DFT results

Crystal; Space group; Functional; Remark; Result
CrNi₂Cl₆; C2/m, monoclinic; r²SCAN+U+rVV10; -; magnetic moment 0.00 μB/formula unit
SnBeK₂Te₄; I-42m, tetragonal; r2SCAN; -; magnetic moment 0.00 μB per formula unit
Al₆Zn₂Mn; P-62c, hexagonal; r2SCAN; another spin order may be lower; net magnetic moment 2.53 μB/formula unit
Al₆Ni₂PtCoRu₂; I4mm, tetragonal; SOGGA11; -; total spin moment 0.38 μB per formula unit
CeCsGeS₄; P2₁/m, monoclinic; r²SCAN+rVV10; -; net magnetic moment 0.00 μB per formula unit
FeBaF₄; Cmc2₁, orthorhombic; r²SCAN+rVV10; -; total magnetization 0.00 μB per formula unit
AlBaLi₈; R-3m, rhombohedral; r2SCAN; -; magnetic moment 0.00 μB/formula unit
GaTl₃F₆; Fm-3m, cubic; r2SCAN; -; magnetic moment 0.00 μB per formula unit
Cs2MnI5Br; I4mm; HSE03; another spin order may be lower; magnetic moment 3.01 μB/formula unit
TaLiO₂; R-3m, rhombohedral; r2SCAN; -; magnetic moment per formula unit 0.00 μB
Mn₃Na₂O₇; P-1, triclinic; r²SCAN+U; the magnetic order is undecided; total magnetic moment per formula unit 9.0 μB
TiCrCN; R3m, rhombohedral; optB88-vdW; another spin order may be lower; total magnetic moment 1.71 μB per formula unit
ScAl2P3; Cmc21; r²SCANh; -; total magnetization per formula unit 0.00 μB
SrTl₂S₂; R-3m, rhombohedral; rev-vdW-DF2; -; total spin moment 0.00 μB/formula unit
beta-Cu2HgI4; I-42m; r²SCAN+D4; -; net magnetic moment 0.00 μB/formula unit
cubanite (CuFe2S3); Pnma; PBEsol; "it relaxed far from the starting structure; in its own antiferromagnetic order"; total magnetic moment per formula unit 0.00 μB
PaAsTe; I4/mmm; r²SCAN+rVV10; -; magnetic moment 0.00 μB per formula unit
RhCoSrP₂; I-4m2, tetragonal; r2SCAN; -; net moment per formula unit 0.00 μB
Mn₃HgS₂Te₂; Cm, monoclinic; HSE06; -; net moment 0.00 μB/formula unit
Cd₂Tl₂Te₃; C2/m, monoclinic; r2SCAN; -; net magnetic moment 0.00 μB/formula unit
NpLaTl₂Se₄; P2/m, monoclinic; r²SCAN+rVV10; -; total magnetization 0.00 μB per formula unit
LaAmO4; R-3m; r2SCAN; -; magnetic moment 4.00 μB per formula unit
Sn₈Cd₇MoSb₈As₈; P1, triclinic; r²SCAN+rVV10; -; magnetic moment per formula unit 0.00 μB
NdNa₅O₄; Immm, orthorhombic; r2SCAN; 4f moments left out; total spin moment 0.00 μB per formula unit
FeThSi₃; I4mm, tetragonal; r2SCAN; -; total magnetization per formula unit 0.00 μB
Zn₂IrCa; Pnma, orthorhombic; r2SCAN; -; total magnetic moment 0.00 μB/formula unit
monoclinic iron phosphate; -; r2SCAN; -; total spin moment 0.00 μB per formula unit
GdCo4Ni; Cmmm; WC; another spin order may be lower; total magnetization per formula unit 12.79 μB
Zn2SnON2; Cmc21; r2SCAN; -; total magnetic moment 0.00 μB per formula unit
MnS; Cmc21; PBEsol+U; -; total magnetic moment per formula unit 0.00 μB
Ni2FeAl; Fm-3m; AM05; -; magnetic moment 3.24 μB/formula unit
NaFeF4; P21/c; r²SCAN+U; -; total magnetization per formula unit 0.00 μB